{"formula": "Zr6CrN7", "sg": "R-3m", "case": "neutral Zr vacancy (site 2 of 3), 42-atom cell", "xc": "HSE12s", "remark": "doubtful", "total spin magnetic moment of the cell [μB]": 7.612}
{"formula": "monoclinic zinc diarsenide", "case": "Zn-site Mn (site 1 of 2), 1 in 8", "xc": "TASK", "total spin magnetic moment of the cell [μB]": 5.003, "largest single-site spin moment (m_max) [μB]": 4.373}
{"formula": "corundum-type vanadium(III) oxide", "sg": "R-3c", "case": "vanadium-site Zr, 1 in 16", "xc": "HSE", "total spin magnetic moment of the cell [μB]": 31, "largest single-site spin moment (m_max) [μB]": 1.963}
{"formula": "SrMnF6", "sg": "R-3m", "case": "F-site O, 1 in 24", "xc": "r²SCAN", "remark": "doubtful", "total spin magnetic moment of the cell [μB]": 11, "largest single-site spin moment (m_max) [μB]": 2.563}
{"formula": "rock-salt niobium monocarbide", "case": "Nb-site Mn, 1 in 16", "xc": "r2SCAN+rVV10", "remark": "doubtful", "total spin magnetic moment of the cell [μB]": 2.397}
{"formula": "GeCu2O4", "sg": "C2/c", "case": "S substituting for O, 1 in 16", "xc": "mBJ", "total spin magnetic moment of the cell [μB]": 0.000, "largest single-site spin moment (m_max) [μB]": 0.775}
{"formula": "Ca3PBr3", "sg": "Pm-3m", "case": "Cu substituting for Ca, 16.7% Cu", "xc": "r²SCAN", "total spin magnetic moment of the cell [μB]": 1, "largest single-site spin moment (m_max) [μB]": 0.259}
{"formula": "chalcopyrite ZnSiP2", "sg": "I-42d", "case": "Co substituting for Zn, 1 in 8", "xc": "GGA-PBEsol", "total spin magnetic moment of the cell [μB]": 2.998, "largest single-site spin moment (m_max) [μB]": 1.738}